Simulation summary

Sc3Fe2Sn4 (space group C2/m) was studied in DFT (r2SCAN), where its unit-cell volume (Z = 2) equals 382.1 Å³.